Formula, Space group, System, Functional, Remark, Result
Ta2Se3, P21/m, -1% biaxial strain in the (010) plane, PET-OMat-S (machine-learned potential), -, lowest optical phonon frequency at Γ (imaginary shown as negative) 68.74 cm^-1
Ca3VN3, Cmcm, -, DFT (r2SCAN), -, Ca RMS displacement per axis at 298 K 0.082 Å; V RMS displacement per axis at 298 K 0.065 Å; N RMS displacement per axis at 298 K 0.086 Å
Hf3ZrC2, C2/m, -, vdW-DF, doubtful: it includes the strain energy of another functional's geometry, ΔE_f -0.72 eV atom⁻¹
monoclinic MgAu₄Al (201̄) surface, "C2/m, no. 12", "terminated by half a layer of Au, with Mg beneath", DFT (r2SCAN), -, electron work function 4.33 eV
tetragonal Y₂Cu₂Sn, "P4/mbm, no. 127", -, DFT (r2SCAN), -, optical absorption per unit volume of a small spherical particle in water between 400 and 700 nm 17 μm²/μm³; optical absorption per unit volume of a small spherical particle in water between 700 and 1350 nm 5.1 μm²/μm³
tetragonal PbAl₂Te₄, "P4/nbm, no. 125", -, r²SCAN+rVV10, -, number of 6s electrons per lead atom in filled states 2.0; occupied Pb 6s band center relative to the valence band maximum -7.65 eV; number of 6p electrons per lead atom in filled states 1.6; number of 3p electrons per aluminum atom in filled states 1.8; number of 5s electrons per tellurium atom in filled states 1.7; occupied Te 5s band center relative to the valence band maximum -10.52 eV
monoclinic MnCu₆Zn, "C2/m, no. 12", -, DFT (r2SCAN), "metallic, and in good metals electrons carry most of the heat", ratio of bulk to shear moduli (K/G) 2.52; longitudinal acoustic velocity 5.04 km/s; v_t 2.57 km/s; mean acoustic wave velocity 2.87 km/s; Θ_D 373 K; κ_min 1.1 W/(m K)
tetragonal InSn₂Te₄, "I4̄2d, no. 122", -, r²SCAN+rVV10, -, zz component of the In electric-field-gradient tensor in its principal axis system 12.2 ×10²¹ V/m²; electric field gradient asymmetry η at the indium nucleus 0.00; magnitude of the In quadrupole coupling constant 228 MHz; position of the highest-frequency peak in the indium NQR spectrum 38.1 MHz; zz component of the Sn electric-field-gradient tensor in its principal axis system 2.05 ×10²¹ V/m²; electric field gradient asymmetry η at the tin nucleus 0.35
FePd2Ag, P4/mmm, -, DFT (r2SCAN), -, wavelength of the dip in R(λ) 660 nm; R at the reflectance dip 54 %
triclinic ZnCo(HPO₃)₂·5H₂O, "P1̄, no. 2", -, r²SCAN+U, -, minimum H–O interatomic distance 0.97 Å; minimum H–P interatomic distance 1.41 Å; minimum P–O interatomic distance 1.50 Å; minimum Zn–O interatomic distance 1.95 Å; minimum Co–O interatomic distance 2.01 Å
Bi2GeSe5, Pm, -, r²SCAN+rVV10, -, volume 28.7 Å³ per atom
orthorhombic La₂SnO₅, "Pbam, no. 55", -, hybrid DFT (HSE06), -, electronic dielectric constant 4.48; refr. index 2.12; refractive index anisotropy (Δn) 0.124; sub-gap reflectivity R 0.128; electronic contribution to the polarizability 14.0 Å³ per formula unit
Cu2C2N2SeS, P3m1, -, r²SCAN50, -, calculated lowest direct bandgap 5.779 eV; median optical transition energy 10.07 eV
orthorhombic Y₂CoB₁₀ (010) surface, "Pbam, no. 55", "B-terminated, with B and Y beneath", DFT (r2SCAN), -, mean tensile surface stress (τ_11 + τ_22)/2 1.5 N/m
Li8TiSnO8, Amm2, -, LDA+U, -, conduction-band effective mass 0.76 m_e
orthorhombic silver selenate (Ag₂SeO₄), "Fddd, no. 70", -, r²SCAN with spin–orbit coupling, "The undoped crystal's own electrons and holes change the coefficient by 10 μV/K or more up to 10¹⁸ per cm³ at 600 K and up to 10¹⁹ at 900 K, and the second set's often at heavier doping and lower temperature too. Those values, of which some even have their sign reversed, hang on the gap, and on giving electrons and holes the same relaxation time. r2SCAN usually makes a gap too narrow. HSE06 gives these bands a gap of 2.16 eV", ratio of electrical conductivity to relaxation time at 600 K without doping 0.0028 ×10¹⁸ per Ω m s; ratio of electrical conductivity to relaxation time at 900 K without doping 0.084 ×10¹⁸ per Ω m s
Dy3GaO6, Cmc21, -, "r²SCAN, static, by perturbation theory", -, static Kurtz–Perry effective NLO coefficient d_KP 1.01 pm/V; maximum static SHG coefficient for parallel polarizations 1.77 pm/V
Y4HfN5, R-3m, -, DFT (r2SCAN), -, volume 13.9 Å³ per atom
monoclinic Na₂LiTaO₄, "Cm, no. 8", -, DFT (r2SCAN), -, "orientationally averaged electronic relative permittivity ε_r,∞ 3.339; isotropically averaged refractive index n(λ → ∞) 1.827"
tetragonal Ag₂InBSe₄, "I4̄, no. 82", -, DFT (r2SCAN), -, "BTE-calculated LTC along the a axis at 300 K using r2SCAN 0.58 W/(m K); κ_L along b at 300 K (r2SCAN, phonon BTE) 0.58 W/(m K); r2SCAN BTE lattice thermal conductivity along c at 300 K 0.45 W/(m K); r2SCAN BTE mean free path Λ_50 at 50% thermal conductivity accumulation at 300 K 3.6 nm; r2SCAN-BTE orientationally averaged lattice thermal conductivity at 300 K in the isotopically pure limit 0.54 W/(m K); four-phonon contribution to the total scattering rate of heat-carrying phonons at 300 K (BTE, r2SCAN) 28.5 %"
tetragonal Fe₂Rh₄ZnGa (101) surface, "P4/mmm, no. 123", "terminated by half a layer of Rh, with 2 Fe beneath", DFT (r2SCAN), -, electron work function 4.21 eV
Eu2MgSi2O7, P-421m, -, DFT (r2SCAN), -, rms displacement of Eu along c at 298 K 0.084 Å; rms displacement of Eu perpendicular to c at 298 K 0.088 Å; rms displacement of Mg along c at 298 K 0.085 Å; rms displacement of Mg perpendicular to c at 298 K 0.075 Å; rms displacement of Si along c at 298 K 0.067 Å; rms displacement of Si perpendicular to c at 298 K 0.072 Å
D022 hafnium trialuminide, -, -, DFT (r2SCAN), -, ρ 6.33 g/cm3; cohesive energy 4.71 eV atom⁻¹; DOS at the Fermi level 0.289 per eV per atom
triclinic Ag₂CuHgCl₆, "P1, no. 1", -, r²SCAN+rVV10, -, electron effective mass m_n* (density of states) 5.9 m_e; N_C (300 K) 3.6e+20 per cm³; E(next same-spin CB) − E(lowest CB) 1.65 eV; m_h* 5.9 m_e; hole DOS effective mass 6.1 m_e; N_V (300 K) 3.8e+20 per cm³